Calculated properties

BEEF-vdW predicts that Pt4Ti3 in I4/mmm has a cell volume (14 atoms) of 228.1 Å³.